First-principles data

AgAuYZn [F-43m, No. 216] by r²SCAN → optical reflectivity R at 450 nm 31 %, optical reflectivity R at 550 nm 65 %, optical reflectivity R at 633 nm 76 %, optical reflectivity R at 650 nm 77 %
La2Se4Sr [I-42d, No. 122] by HSE → calculated minimum direct band gap 2.65 eV, crystallographic density Dx 5.94 g/cc, decomposition energy ΔEd (compound minus competing phases) -5 meV/atom
SeTe [P1, No. 1], chlorine-on-selenium substitution, Wyckoff site 1a, (x, y, z) = (0.5, 0.23, 0.68), atomic chemical potentials minimizing the defect formation energy by r2SCAN+rVV10 with HSE06 band edges (remark: further charges may be stable) → formation energy at the VBM for charge state +1 0.40 eV, formation energy at the VBM for charge state 0 1.04 eV
Ba3NiTa2O9 (barium nickel tantalate) [P-3m1, No. 164] by GGA-PBE → calculated energy band gap 1.7 eV
double perovskite CoFeLa2O6 [R-3, No. 148] by HSE → calculated energy band gap 3.0 eV
Br12MnTb7 [R-3, No. 148] by HSE (remark: 4f levels left out) → calculated energy band gap 0.8 eV
BiSbSnZn [R3m, No. 160] by r2SCAN+rVV10 → elastic stiffness constant C11 74.3 GPa, elastic stiffness constant C12 38.4 GPa, elastic stiffness constant C13 25.4 GPa, elastic stiffness constant C33 75.0 GPa, elastic stiffness constant C44 17.8 GPa, elastic stiffness constant C14 -5.5 GPa
CuPd3 [P6_3/mmc, No. 194], (10-10) face, film 9.3 angstroms in thickness by MACE-MPA-0 (machine-learned potential) → specific surface energy 1.3 J/m2